Computed values

| Compound | Symmetry | Method | Remark | Result |
|---|---|---|---|---|
| GdRe2B2 | Fddd | PBE+U | - | unit cell volume 608.8 Å³; number of formula units Z 8 |
| Ti2InN MAX phase | - | GGA-PBEsol | - | cell volume (8 atoms) 112.0 Å³ |
| RhAuZn2 | P4/mmm | r²SCAN | - | volume of the conventional unit cell 57.24 Å³; number of formula units Z 1 |
| TiV2Ga3 | Cmmm | r²SCAN+SOC | - | volume of the unit cell 171.1 Å³; number of atoms in the cell 12 |
| BaLaCuO4 | P4/nmm | r²SCAN | - | conventional cell volume 207.8 Å³; number of atoms in the cell 14 |
| SrHfO3 | Imma | r²SCAN | - | unit cell volume (20 atoms) 273.6 Å³ |
| SbAlO3 | R3m | SevenNet-0+D3(BJ) (machine-learned potential) | - | cell volume (hexagonal axes) 168.7 Å³; number of formula units Z 3 |
| LuScAuGa | F-43m | PET-OMat-S (machine-learned potential) | - | cell volume V 333.4 Å³; number of atoms in the cell 16 |
| TiNb2 | I4/mmm | AM05 | - | unit cell volume (Z = 2) 103.5 Å³ |
| La5Pb2Sn2 | Cmce | r²SCAN+rVV10 | - | unit-cell volume (Z = 4) 1214 Å³ |
| Ga3Al4P7 | I-4m2 | LC-ωPBE | - | conventional cell volume (28 atoms) 554.0 Å³; volume per atom 19.79 Å³ |
| In2TeSe2 | Cc | r²SCAN | - | unit cell volume (20 atoms) 644.0 Å³ |
| Li2HfCl6 | R-3 | optB88-vdW | - | volume of the conventional unit cell (hexagonal axes) 596.8 Å³; number of atoms in the cell 27 |
| C10H8N6 | P21 | PET-OMat-S+D3(BJ) (machine-learned potential) | doubtful: it relaxed to a cell whose proportions differ from the given one's by over 8% | volume of the unit cell (Z = 2) 507.6 Å³ |
| Ca2ZnBiAs | P21/m | r²SCAN+rVV10 | - | unit cell volume 279.7 Å³; number of formula units Z 2 |
| NaTcO4 | Cmcm | r²SCAN | - | volume of the conventional unit cell (Z = 4) 387.4 Å³ |
| Hf2Pd | I4/mmm | LDA | doubtful: the cell isn't fully relaxed | unit cell volume 109.6 Å³; number of atoms in the cell 6 |
| AlGaIn2O6 | R3 | MACE-MPA-0 (machine-learned potential) | - | cell volume V (hexagonal axes) 329.8 Å³; number of atoms in the cell 30 |
| PrNiH3 | Cmcm | r²SCAN | - | unit-cell volume (Z = 4) 213.2 Å³ |
| ZnWN2 | P63mc | r²SCANh | - | unit cell volume 83.84 Å³; number of atoms in the cell 8; volume per atom 10.48 Å³ |
| cubic BaF2 | Fm-3m | RPBE | - | volume of the conventional unit cell 258.2 Å³; number of formula units Z 4 |
| hexagonal Na3P | P63/mmc | HSEsol | - | volume of the unit cell (Z = 2) 181.7 Å³ |
| NaNbS3 | Amm2 | PET-OMAD-S (machine-learned potential) | - | conventional cell volume 222.4 Å³; number of formula units Z 2 |
| ScSbSe2Te | Cm | r²SCAN+rVV10 | - | volume of the conventional unit cell 553.0 Å³; number of atoms in the cell 20 |